First-principles data

Al3Pd2Sr2 (C2/m, #12) by DFT-r2SCAN => elastic constant (C44) 58.6 GPa, elastic constant (C55) 30.2 GPa, elastic constant (C66) 24.9 GPa, elastic constant (C15) -10.9 GPa, elastic constant (C25) -0.8 GPa, elastic constant (C35) 26.0 GPa